Simulation summary

Calculations on K₂LiCrBr₆ (space group P3̄m1) with r2SCAN+U+rVV10 yield an E_above_hull of 1 meV per atom and a D_calc of 3.60 g/cm3.